Simulation summary

Crystal & Functional & Lowest optical phonon at the zone centre (negative if imaginary) [cm⁻¹] \\
\hline
nine-layer rhombohedral barium ruthenate & r²SCAN & 70.21 \\